DFT results

Formula; Symmetry; Case; Theory; Work function [eV]
Se6 Sn5; C2/m, no. 12; (010) surface plane, thickness t = 18.4 Å; LDA; 4.8
P2 Sr1 Zr1; R-3m, no. 166; (10-11) surface plane, Sr termination above P; r2SCAN; 2.1
MnFe3; P63/mmc; (0001) surface, 5.8 Å film; r2SCAN; 4.6
Ge1 Zr3; P42/n, no. 86; (100) surface plane, Zr termination above Ge and Zr; r2SCAN; 3.5
Cd2 F1 Sb5 Sr5; Cmcm, no. 63; (010) surface plane, a half-occupied layer of Sr termination above 2 Sb; r²SCAN+rVV10; 2.3
Ir2 Rh1 Sc4; R-3m, no. 166; (0001) surface plane, thickness t = 21.9 Å; r²SCAN+D3(BJ)-ATM+SOC; 2.8
In5 Ir1 Sr1; P4/mmm, no. 123; (001) surface plane, SrIn termination above 2 In; r2SCAN; 2.9
Pd4Te; P-421c; (110) surface, 15.2 Å film; HSE06; 4.8
Mo5 Si2 Ti1; P-4m2, no. 115; (001) surface plane, Ti termination above Mo2Si; r2SCAN; 3.5
Ag2 Cr1 O2; P-3m1, no. 164; (0001) surface plane, O termination above Cr; r2SCAN; 6.9
Ca2ScO3; Immm; (001) surface; r²SCAN+rVV10; 3.5
Cu1 Mn2 Zn1; P4mm, no. 99; (110) surface plane; r2SCAN; 4.5